{"compound": "Y3Au4Ge4", "space_group": "#71", "method": "DFT-r2SCAN", "4d-projected electron count per Y site in the occupied bands": 2.1, "yttrium 4d band centre (filled states only, Fermi level at zero) [eV]": -2.93, "5d-projected electron count per Au site in the occupied bands": 9.6, "gold 5d band centre (filled states only, Fermi level at zero) [eV]": -5.42, "4s-projected electron count per Ge site in the occupied bands": 1.4, "germanium 4s band centre (filled states only, Fermi level at zero) [eV]": -9.22}
{"compound": "C4H6CdClN3O3S", "space_group": "#2", "method": "r²SCAN+rVV10", "4d-projected electron count per Cd site in the occupied bands": 10, "barycentre of the filled part of the Cd 4d band referenced to the valence band edge E_v [eV]": -5.95, "2p-projected electron count per C site in the occupied bands": 2.8, "barycentre of the filled part of the C 2p band referenced to the valence band edge E_v [eV]": -5.10, "2p-projected electron count per O site in the occupied bands": 4.9, "barycentre of the filled part of the O 2p band referenced to the valence band edge E_v [eV]": -2.72}
{"compound": "C14H17NO2", "space_group": "#4", "method": "r²SCAN+rVV10", "2p-projected electron count per C site in the occupied bands": 2.8, "barycentre of the filled part of the C 2p band referenced to the valence band edge E_v [eV]": -4.51, "1s-projected electron count per H site in the occupied bands": 0.7, "barycentre of the filled part of the H 1s band referenced to the valence band edge E_v [eV]": -5.09, "2p-projected electron count per O site in the occupied bands": 4.7, "barycentre of the filled part of the O 2p band referenced to the valence band edge E_v [eV]": -2.97}
{"compound": "SrYInBr6", "space_group": "#163", "method": "r²SCAN+rVV10", "4d-projected electron count per Y site in the occupied bands": 1.7, "5s-projected electron count per In site in the occupied bands": 2.0, "barycentre of the filled part of the In 5s band referenced to the valence band edge E_v [eV]": -2.26, "5p-projected electron count per In site in the occupied bands": 0.8, "4p-projected electron count per Br site in the occupied bands": 5.5, "barycentre of the filled part of the Br 4p band referenced to the valence band edge E_v [eV]": -2.47}
{"compound": "Pd2Ag4Au5", "space_group": "#12", "method": "DFT-r2SCAN", "4d-projected electron count per Pd site in the occupied bands": 9.5, "palladium 4d band centre (filled states only, Fermi level at zero) [eV]": -2.13, "4d-projected electron count per Ag site in the occupied bands": 9.9, "silver 4d band centre (filled states only, Fermi level at zero) [eV]": -4.46, "5d-projected electron count per Au site in the occupied bands": 9.8, "gold 5d band centre (filled states only, Fermi level at zero) [eV]": -4.29}
{"compound": "Hf3Rh2PdGaAl2", "space_group": "#38", "method": "DFT-r2SCAN", "5d-projected electron count per Hf site in the occupied bands": 2.9, "hafnium 5d band centre (filled states only, Fermi level at zero) [eV]": -2.63, "4d-projected electron count per Rh site in the occupied bands": 8.3, "rhodium 4d band centre (filled states only, Fermi level at zero) [eV]": -3.13, "4d-projected electron count per Pd site in the occupied bands": 9.2, "palladium 4d band centre (filled states only, Fermi level at zero) [eV]": -4.12}
{"compound": "C13H14Cl2CoN2", "space_group": "#44", "method": "r²SCAN+rVV10", "2p-projected electron count per N site in the occupied bands": 4.0, "barycentre of the filled part of the N 2p band referenced to the valence band edge E_v [eV]": -6.71, "1s-projected electron count per H site in the occupied bands": 0.6, "barycentre of the filled part of the H 1s band referenced to the valence band edge E_v [eV]": -6.24, "3d-projected electron count per Co site in the occupied bands": 7.3, "barycentre of the filled part of the Co 3d band referenced to the valence band edge E_v [eV]": -2.03}
{"compound": "CaAuScTe3", "space_group": "#63", "method": "r²SCAN+rVV10", "5p-projected electron count per Te site in the occupied bands": 4.8, "barycentre of the filled part of the Te 5p band referenced to the valence band edge E_v [eV]": -3.12}
{"compound": "Zr3PdZn2", "space_group": "#123", "method": "DFT-r2SCAN", "4d-projected electron count per Zr site in the occupied bands": 3.3, "zirconium 4d band centre (filled states only, Fermi level at zero) [eV]": -2.00, "4d-projected electron count per Pd site in the occupied bands": 9.2, "palladium 4d band centre (filled states only, Fermi level at zero) [eV]": -3.85, "3d-projected electron count per Zn site in the occupied bands": 9.9, "zinc 3d band centre (filled states only, Fermi level at zero) [eV]": -7.41}
{"compound": "Er2Cu(SO4)2(TeO3)2", "space_group": "#2", "method": "r²SCAN+U", "5p-projected electron count per Te site in the occupied bands": 1.9, "barycentre of the filled part of the Te 5p band referenced to the valence band edge E_v [eV]": -3.98, "3p-projected electron count per S site in the occupied bands": 1.2, "barycentre of the filled part of the S 3p band referenced to the valence band edge E_v [eV]": -6.58, "2p-projected electron count per O site in the occupied bands": 4.9, "barycentre of the filled part of the O 2p band referenced to the valence band edge E_v [eV]": -2.92}
{"compound": "Sr4AgSn3", "space_group": "#25", "method": "DFT-r2SCAN", "4d-projected electron count per Ag site in the occupied bands": 9.9, "silver 4d band centre (filled states only, Fermi level at zero) [eV]": -4.80, "5s-projected electron count per Sn site in the occupied bands": 1.7, "tin 5s band centre (filled states only, Fermi level at zero) [eV]": -7.16, "5p-projected electron count per Sn site in the occupied bands": 3.7, "tin 5p band centre (filled states only, Fermi level at zero) [eV]": -1.79}
{"compound": "Sr2ScIrO6", "space_group": "#12", "method": "DFT-r2SCAN", "3d-projected electron count per Sc site in the occupied bands": 1.3, "scandium 3d band centre (filled states only, Fermi level at zero) [eV]": -4.15, "5d-projected electron count per Ir site in the occupied bands": 6.3, "iridium 5d band centre (filled states only, Fermi level at zero) [eV]": -4.80, "2p-projected electron count per O site in the occupied bands": 5.1, "oxygen 2p band centre (filled states only, Fermi level at zero) [eV]": -3.74}
{"compound": "Y3Pd4Si4", "space_group": "#71", "method": "DFT-r2SCAN", "4d-projected electron count per Y site in the occupied bands": 2.0, "yttrium 4d band centre (filled states only, Fermi level at zero) [eV]": -2.53, "4d-projected electron count per Pd site in the occupied bands": 9.2, "palladium 4d band centre (filled states only, Fermi level at zero) [eV]": -3.96, "3p-projected electron count per Si site in the occupied bands": 3.0, "silicon 3p band centre (filled states only, Fermi level at zero) [eV]": -3.21}
{"compound": "InTi3Te6", "space_group": "#11", "method": "r²SCAN+rVV10", "5s-projected electron count per In site in the occupied bands": 1.8, "indium 5s band centre (filled states only, Fermi level at zero) [eV]": -4.00, "5p-projected electron count per In site in the occupied bands": 1.2, "3d-projected electron count per Ti site in the occupied bands": 2.8, "titanium 3d band centre (filled states only, Fermi level at zero) [eV]": -2.28, "5s-projected electron count per Te site in the occupied bands": 1.8}
{"compound": "ZnNiTiO4", "space_group": "#74", "method": "r²SCAN+U", "3d-projected electron count per Zn site in the occupied bands": 9.9, "barycentre of the filled part of the Zn 3d band referenced to the valence band edge E_v [eV]": -5.01, "3d-projected electron count per Ni site in the occupied bands": 8.2, "barycentre of the filled part of the Ni 3d band referenced to the valence band edge E_v [eV]": -2.63, "3d-projected electron count per Ti site in the occupied bands": 1.9, "barycentre of the filled part of the Ti 3d band referenced to the valence band edge E_v [eV]": -4.17}
{"compound": "RbAgFe2Br8", "space_group": "P-3", "method": "r²SCAN+U+rVV10", "4p-projected electron count per Br site in the occupied bands": 5.5, "barycentre of the filled part of the Br 4p band referenced to the valence band edge E_v [eV]": -2.03}
{"compound": "LiMgInF6", "space_group": "#102", "method": "DFT-r2SCAN", "5s-projected electron count per In site in the occupied bands": 0.4, "barycentre of the filled part of the In 5s band referenced to the valence band edge E_v [eV]": -4.04, "5p-projected electron count per In site in the occupied bands": 0.5, "barycentre of the filled part of the In 5p band referenced to the valence band edge E_v [eV]": -2.42, "2p-projected electron count per F site in the occupied bands": 5.7, "barycentre of the filled part of the F 2p band referenced to the valence band edge E_v [eV]": -1.35}
{"compound": "K2SrP2O6", "space_group": "C2/m", "method": "DFT-r2SCAN", "3p-projected electron count per K site in the occupied bands": 6.0, "barycentre of the filled part of the K 3p band referenced to the valence band edge E_v [eV]": -12.07, "3p-projected electron count per P site in the occupied bands": 1.5, "barycentre of the filled part of the P 3p band referenced to the valence band edge E_v [eV]": -5.05, "2p-projected electron count per O site in the occupied bands": 5.1, "barycentre of the filled part of the O 2p band referenced to the valence band edge E_v [eV]": -2.72}
{"compound": "C16H12N6O2", "space_group": "#14", "method": "r²SCAN+rVV10", "2p-projected electron count per N site in the occupied bands": 3.5, "barycentre of the filled part of the N 2p band referenced to the valence band edge E_v [eV]": -3.30}
{"compound": "Ba3Au2Zn", "space_group": "#123", "method": "DFT-r2SCAN", "5p-projected electron count per Ba site in the occupied bands": 6.0, "barium 5p band centre (filled states only, Fermi level at zero) [eV]": -14.25, "5d-projected electron count per Au site in the occupied bands": 9.9, "gold 5d band centre (filled states only, Fermi level at zero) [eV]": -4.53, "3d-projected electron count per Zn site in the occupied bands": 10, "zinc 3d band centre (filled states only, Fermi level at zero) [eV]": -7.21}
{"compound": "K2LaCeTe4", "space_group": "P2/m", "method": "r²SCAN+rVV10", "3p-projected electron count per K site in the occupied bands": 6.0, "barycentre of the filled part of the K 3p band referenced to the valence band edge E_v [eV]": -14.14, "5d-projected electron count per La site in the occupied bands": 1.8, "4f-projected electron count per La site in the occupied bands": 0.2, "barycentre of the filled part of the La 4f band referenced to the valence band edge E_v [eV]": -1.48, "5d-projected electron count per Ce site in the occupied bands": 1.8}
{"compound": "Rb2Cd3Sn2S8", "space_group": "#2", "method": "r²SCAN+rVV10", "5p-projected electron count per Sn site in the occupied bands": 2.0, "3p-projected electron count per S site in the occupied bands": 4.9, "barycentre of the filled part of the S 3p band referenced to the valence band edge E_v [eV]": -1.66}
{"compound": "HfIr6Si4", "space_group": "#187", "method": "DFT-r2SCAN", "5d-projected electron count per Hf site in the occupied bands": 2.8, "hafnium 5d band centre (filled states only, Fermi level at zero) [eV]": -3.54, "5d-projected electron count per Ir site in the occupied bands": 8.1, "iridium 5d band centre (filled states only, Fermi level at zero) [eV]": -3.86, "3p-projected electron count per Si site in the occupied bands": 2.8, "silicon 3p band centre (filled states only, Fermi level at zero) [eV]": -5.43}
{"compound": "CaNb2O6 (calcium metaniobate)", "space_group": "#162", "method": "DFT-r2SCAN", "4d-projected electron count per Nb site in the occupied bands": 2.5, "barycentre of the filled part of the Nb 4d band referenced to the valence band edge E_v [eV]": -3.35, "2p-projected electron count per O site in the occupied bands": 4.9, "barycentre of the filled part of the O 2p band referenced to the valence band edge E_v [eV]": -1.80}